Calculated properties

intermetallic Mg3Ca (space group Pm-3m)
functional: DFT-PBEsol
lowest optical phonon at the zone centre (negative if imaginary): 143.2 cm⁻¹
mean linear thermal expansion coefficient at 300 K: 23.60 10⁻⁶/K
mean Grüneisen parameter at 300 K: 1.434
heat capacity at constant pressure at 300 K: 100.08 J/(mol K)
entropy at 298.15 K: 141.84 J/(mol K)

Cr2AlC (space group R-3m)
functional: DFT-r2SCAN
vibrational entropy (50 K): 2.0 J/(mol K)
vibrational entropy (100 K): 14.0 J/(mol K)
vibrational entropy (200 K): 47.2 J/(mol K)
vibrational entropy (298 K): 75.6 J/(mol K)
vibrational entropy (600 K): 136.4 J/(mol K)
vibrational entropy (1000 K): 185.2 J/(mol K)

potassium vanadium arsenide K2VAs2 (space group Ibam)
functional: r²SCAN+rVV10
isochoric heat capacity (50 K): 49.5 J/(mol K)
isochoric heat capacity (100 K): 87.5 J/(mol K)
isochoric heat capacity (200 K): 111.5 J/(mol K)
isochoric heat capacity (298 K): 118.5 J/(mol K)
isochoric heat capacity (600 K): 123.0 J/(mol K)
isochoric heat capacity (1000 K): 124.0 J/(mol K)

intermetallic BaAu4In2Al (space group R-3m)
functional: DFT-r2SCAN
energy above hull: 115 meV/atom
cohesive energy: 3.49 eV/atom
states at Fermi level: 0.31 per eV per atom
unenhanced Sommerfeld coefficient: 5.84 mJ/(mol K²)
density: 10.62 g/cm³
formation energy with spin-orbit coupling: -0.476 eV/atom